{"formula": "Cs3RbN6I2", "sg": "#75", "xc": "rMS-RPBEl", "cell volume V (12 atoms) [Å³]": 418.2, "volume per atom [Å³]": 34.85}
{"formula": "cesium protactinium selenide (CsPaSe3)", "sg": "#194", "xc": "HSEsol", "unit cell volume (20 atoms) [Å³]": 701.0}
{"formula": "LiBaB9O15", "sg": "R-3c", "xc": "DFT (PBEsol)", "volume of the conventional unit cell (hexagonal axes, Z = 6) [Å³]": 1797}
{"formula": "thallium scandium oxide (TlScO3)", "sg": "#161", "xc": "r2SCAN meta-GGA", "unit cell volume (hexagonal axes) [Å³]": 385.8, "number of formula units Z": 6}
{"formula": "sodium lutetium telluride (NaLuTe2)", "sg": "#166", "xc": "HSE06 hybrid DFT", "unit cell volume (hexagonal axes) [Å³]": 370.2, "number of atoms in the cell": 12}
{"formula": "AgBSe2", "sg": "#122", "xc": "PET-OMat-S (machine-learned potential)", "cell volume V (16 atoms) [Å³]": 312.0, "volume per atom [Å³]": 19.50}
{"formula": "Cs2RbTlCl4", "sg": "I4/mmm", "xc": "DFT (PBEsol)", "unit-cell volume (Z = 2) [Å³]": 597.3}
{"formula": "barium titanium tin oxide (Ba3Ti2SnO9)", "sg": "#25", "xc": "rigid-ion Morse (force field)", "remark": "doubtful", "volume of the conventional unit cell [Å³]": 198.6, "number of atoms in the cell": 15}
{"formula": "Cu2HgGeSe2S2", "sg": "#5", "xc": "r2SCAN+rVV10", "unit-cell volume (16 atoms) [Å³]": 338.9}
{"formula": "scandium aluminum nitride (Sc3Al2N5)", "sg": "#12", "xc": "SevenNet-0+D3(BJ) (machine-learned potential)", "unit-cell volume (20 atoms) [Å³]": 203.1}
{"formula": "PbF2", "sg": "P-62m", "xc": "r2SCAN meta-GGA", "unit cell volume [Å³]": 139.6, "number of atoms in the cell": 9, "volume per atom [Å³]": 15.51}
{"formula": "HgZn2S2Te", "sg": "#156", "xc": "DFT (PBEsol)", "volume of the unit cell (Z = 2) [Å³]": 286.5, "volume per atom [Å³]": 23.88}
{"formula": "neodymium iron gold silicide (NdFeAuSi3)", "sg": "#187", "xc": "PET-OMat-S (machine-learned potential)", "cell volume V [Å³]": 99.97, "number of formula units Z": 1}
{"formula": "fcc Cu", "xc": "r2SCAN meta-GGA", "cell volume [Å³]": 45.76, "number of atoms in the cell": 4, "volume per atom [Å³]": 11.44}
{"formula": "A15 Nb3Ga", "sg": "#223", "xc": "r2SCAN meta-GGA", "unit-cell volume [Å³]": 137.7, "number of atoms in the cell": 8}
{"formula": "La3Co2 intermetallic", "sg": "#148", "xc": "r2SCAN meta-GGA", "unit-cell volume (hexagonal axes, Z = 9) [Å³]": 1124, "volume per atom [Å³]": 24.98}